Simulation summary

AuI3Rb [C2/m] by r²SCAN+rVV10 => formation energy -0.8 eV/atom
K2O10V5 [C2/m] by r²SCAN+U => density 4.10 g/cm³, energy above competing phases 23 meV/atom
B4MoTh [Cmmm] by DFT-r2SCAN => density 9.02 g/cm³, energy above competing phases -18 meV/atom, cohesive energy 6.66 eV/atom, states at Fermi level 0.33 per eV per atom; vs experiment: density = 9.05 g/cm³ (X-ray density, X-ray diffraction)
Fe2N3Sr [P2_1/c] by DFT-r2SCAN => formation energy -0.3 eV/atom
strontium metaniobate [P2_1] by DFT-r2SCAN => formation energy -3.1 eV/atom
AlGaIn2O6 [P-6m2], biaxial ε∥ = +1%, (0001) plane by GW (G₀W₀@PBE) => calculated band gap 3.3 eV
CdF6Pd [R-3] by DFT-PBEsol => density 5.072 g/cm³, lattice constant a 5.118 Å; vs experiment: density = 5.16 g/cm³ (LiSbF6 type, X-ray), a = 5.08, c = 14.39 Å (LiSbF6 type)
AlMoN2 [P-3m1] by vdW-DF-C09 => calculated band gap 0.0 eV
Hg3S6Sb2 [C2/m] by r²SCAN+rVV10 => formation energy -0.2 eV/atom
ArAs4NeO6 [Cm], (010) face by r²SCAN+rVV10 => surface semilocal ionisation energy 6.36 eV, surface semilocal electron affinity 1.74 eV
Au5Cd [Cmmm] by DFT-r2SCAN => density 17.00 g/cm³, energy above competing phases -3 meV/atom, cohesive energy 3.14 eV/atom, states at Fermi level 0.28 per eV per atom
cubic copper diselenide by DFT-r2SCAN => density 6.38 g/cm³, energy above competing phases 6 meV/atom, cohesive energy 3.11 eV/atom, states at Fermi level 0.57 per eV per atom